Computed values

| crystal | space group | system | method | result |
|---|---|---|---|---|
| Y3BiO3 | C2/m | holes | HSE06 + SOC | max. power factor/τ (T = 300 K) 20 ×10¹⁰ W/(m K² s); max. power factor/τ (T = 600 K) 44 ×10¹⁰ W/(m K² s); max. power factor/τ (T = 900 K) 66 ×10¹⁰ W/(m K² s) |
| BaO | P63/mmc | n-type carriers | r²SCAN + SOC | max. power factor/τ (Seebeck magnitude ≥ 100 μV/K, T = 300 K) 2.9 ×10¹⁰ W/(m K² s); max. power factor/τ (Seebeck magnitude ≥ 100 μV/K, T = 600 K) 22 ×10¹⁰ W/(m K² s) |
| BeSnN2 | Pna21 | n-type carriers | HSE06 + SOC | max. power factor/τ (T = 300 K) 2.0 ×10¹⁰ W/(m K² s); max. power factor/τ (T = 600 K) 5.5 ×10¹⁰ W/(m K² s); max. power factor/τ (T = 900 K) 9.9 ×10¹⁰ W/(m K² s) |
| YBiO4 | C2/c | n-type carriers | HSE06 + SOC | max. power factor/τ (T = 300 K) 2.5 ×10¹⁰ W/(m K² s); max. power factor/τ (T = 600 K) 6.9 ×10¹⁰ W/(m K² s); max. power factor/τ (T = 900 K) 12 ×10¹⁰ W/(m K² s) |